Computed values

| formula | symmetry | theory | result |
|---|---|---|---|
| tetragonal SrCuSeF | P4/nmm, #129 | HSE06 hybrid DFT | E_onset (α = 10 μm⁻¹) 3.518 eV; 589 nm reflectivity 17.23 %; RI at 589 nm 2.419; extinction coefficient at 589 nm 0.000; RI at 193 nm 2.064; extinction coefficient at 193 nm 1.239 |
| monoclinic NaTl2Cu2F6 | C2/m, #12 | r2SCAN meta-GGA | DOS at the Fermi level (SOC included) 0.90 per eV per atom |